Simulation summary

Al4SnSe7 [Pc], In on Sn's site
functional: DD-RSH-CAM
transition level above valence band (+1/0): 1.43 eV
transition level below conduction band (+1/0): 2.22 eV
transition level above valence band (0/-1): 1.53 eV
transition level below conduction band (0/-1): 2.12 eV